compound & symmetry & functional & result \\
\hline
GdSbO4 & I41/a & MACE-MPA-0+D3(BJ) (machine-learned potential) & cell volume V 313.5 Å³; number of formula units Z 4 \\
Cr2Fe & Cmcm & PET-OMat-S (machine-learned potential) & unit cell volume 137.1 Å³; number of formula units Z 4 \\
Sc2Fe2Si2C & C2/m & r²SCAN & unit cell volume 190.1 Å³; number of atoms in the cell 14; volume per atom 13.58 Å³ \\
MoSn2S5Se & P3m1 & rev-vdW-DF2 & cell volume 194.4 Å³; number of atoms in the cell 9 \\
Hf5Ni3 & P4/mmm & r²SCAN-L & conventional cell volume 139.5 Å³; number of atoms in the cell 8; volume per atom 17.43 Å³ \\
Co2AsTe2 & P63/mmc & r²SCAN+rVV10 & volume of the conventional unit cell (Z = 2) 189.4 Å³; volume per atom 18.94 Å³ \\
LaTeF & R-3m & PBEsol & unit cell volume (hexagonal axes) 498.4 Å³; number of formula units Z 6 \\
Tb18CuAl5 & P-62m & r²SCAN & unit-cell volume (24 atoms) 637.4 Å³ \\